Simulation summary

Mg0.7Y0.3O1.15/4H-SiC heterojunction
functional: dielectric-dependent PBE0
remark: a learned potential made the glass
theoretical insulator bandgap Eg: 5.674 eV

AlYO3/4H-SiC heterojunction
functional: dielectric-dependent PBE0
remark: a learned potential made the glass
theoretical insulator bandgap Eg: 6.42 eV

amorphous Si0.7Ta0.3O1.31N0.56 on GaN
functional: dielectric-dependent PBE0
remark: a learned potential made the glass
theoretical insulator bandgap Eg: 5.560 eV

P0.8Nb0.2O2.5/gallium nitride heterojunction
functional: dielectric-dependent PBE0
remark: a learned potential made the glass
theoretical insulator bandgap Eg: 6.856 eV

Pr0.8Hf0.2O1.6/4H-SiC heterojunction
functional: dielectric-dependent PBE0
remark: a learned potential made the glass; 4f levels left out
theoretical insulator bandgap Eg: 5.241 eV

Hf0.7B0.3O1.85/gallium phosphide heterojunction
functional: dielectric-dependent PBE0
remark: a learned potential made the glass; this method failed its lab check
theoretical insulator bandgap Eg: 6.813 eV

Hf0.9La0.1O1.95/gallium arsenide heterojunction
functional: dielectric-dependent PBE0
remark: a learned potential made the glass; this method failed its lab check
theoretical insulator bandgap Eg: 6.077 eV

Lu0.6Ta0.4O1.9/single-layer tungsten diselenide heterojunction
functional: dielectric-dependent PBE0
remark: a learned potential made the glass; this method failed its lab check
theoretical insulator bandgap Eg: 5.944 eV

TiZnO3/gallium nitride heterojunction
functional: dielectric-dependent PBE0
remark: a learned potential made the glass
theoretical insulator bandgap Eg: 4.879 eV

amorphous BeO on GaN
functional: dielectric-dependent PBE0
remark: a learned potential made the glass
theoretical insulator bandgap Eg: 8.34 eV